First-principles data

[r2SCAN+rVV10] NF₃ (nitrogen trifluoride) (Fd-3), (100)-oriented surface: surface energy = 0.04 J/m²
[HSE06] Ni3Sn-type La₃Al, (0001)-oriented surface, 8.1 Å thick film (remark: doubtful: it includes the strain energy of another functional's geometry): surface energy = 0.86 J/m²
[HSE06] TlO₃Cl (R3m), (11-20)-oriented surface, 8.9 Å thick film: surface energy = 0.09 J/m²
[r2SCAN] Ca₂Ge₇O₁₆ (P-4b2), (111)-oriented surface: surface energy = 1.28 J/m²
[r2SCAN+rVV10] Sr2CoO3 (Immm), (110) surface: surface energy = 1.01 J/m²
[r2SCAN] Ba₂LaGaTeSe₄ (Ima2), (101)-oriented surface (remark: may be polar): surface energy = 0.51 J/m²
[r2SCAN] Mg2ZnN2 (I4/mmm), (001) surface, ending in Mg over N: surface energy = 1.16 J/m²
[r2SCAN] ZnSn2As3 (Cc), (021) surface: surface energy = 0.28 J/m²
[MS-PBEl] FeAuSb₄ (P2/m), (110)-oriented surface, 6.3 Å thick film (remark: doubtful: it includes the strain energy of another functional's geometry): surface energy = 0.58 J/m²
[r2SCAN] SrAu₃Al₂ (Pnma), (001)-oriented surface, Sr (out of SrAu) termination above Au (out of SrAu) and 2 Al: surface energy = 1.06 J/m²
[r2SCAN+SOC] CdSn3Se4 (R-3m), (10-10) surface, 3.6 Å film (remark: doubtful: it includes the strain energy of another functional's geometry): surface energy = 0.33 J/m²
[r2SCAN+rVV10] antifluorite Na2S (Fm-3m), (331) surface: surface energy = 0.47 J/m²
[r2SCAN+rVV10] Ba₂ZnO₃ (C2/c), (010)-oriented surface: surface energy = 0.78 J/m²
[r2SCAN] ordered Sn₀.₅Ge₀.₅Te (R3m), (0001)-oriented surface: surface energy = 0.04 J/m²
[r2SCAN+rVV10] OsPt₂ (P-3m1), (0001)-oriented surface: surface energy = 2.12 J/m²
[vdW-DF-cx] Cu2InAlSe4 (I-42m), (100) surface, 14.2 Å film (remark: doubtful: it includes the strain energy of another functional's geometry): surface energy = 0.77 J/m²
[r2SCAN+rVV10] ThRu₂Si₂ (I4/mmm), (105)-oriented surface: surface energy = 2.16 J/m²
[r2SCAN] RbLiO (Pnma), (103) surface: surface energy = 0.37 J/m²
[HSE06] MoPt2Si2Ge (Pmc21), (110) surface, 9.8 Å film (remark: doubtful: it includes the strain energy of another functional's geometry): surface energy = 2.00 J/m²
[r2SCAN+rVV10] SrHfSe₃ (strontium hafnium selenide) (Cmcm), (011)-oriented surface: surface energy = 0.69 J/m²
[r2SCAN] Hf₂Te₃ (R-3), (2-1-16)-oriented surface: surface energy = 0.56 J/m²
[PET-OMAD-S (machine-learned potential)] Ti₅AlSb₂ (I4/mcm), (101)-oriented surface, 4.6 Å thick film: surface energy = 1.53 J/m²
[r2SCAN+rVV10] Ga₂SnTe (I-42d), (112)-oriented surface: surface energy = 0.70 J/m²
[r2SCAN] LiCu₃ZnSi₂S₇ (Cc), (130)-oriented surface: surface energy = 0.44 J/m²
[HSE06] MgRhSb (F-43m), (110)-oriented surface, 6.6 Å thick film (remark: doubtful: it includes the strain energy of another functional's geometry): surface energy = 1.01 J/m²
[mBEEF] TaIr (Pmma), (100)-oriented surface, 20.6 Å thick film (remark: doubtful: it includes the strain energy of another functional's geometry): surface energy = 2.46 J/m²
[r2SCAN] TiWN2 (P4/mmm), (210) surface (remark: perhaps lowered by a distortion): surface energy = 1.23 J/m²
[r2SCAN+rVV10] Ho2FeAl3 (R-3m), (20-25) surface: surface energy = 1.71 J/m²
[r2SCAN] BaMg₂Sn₂ (P4/nmm), (106)-oriented surface: surface energy = 0.65 J/m²
[r2SCAN] Pb2SSe (I41/amd), (101) surface, 10.7 Å film: surface energy = 0.27 J/m²
[vdW-DF2] GaSiO3 (P-31m), (10-11) surface, 10.1 Å film (remark: doubtful: it includes the strain energy of another functional's geometry): surface energy = 1.14 J/m²
[r2SCAN] RuPtAl₂ (P4/mmm), (100)-oriented surface: surface energy = 2.16 J/m²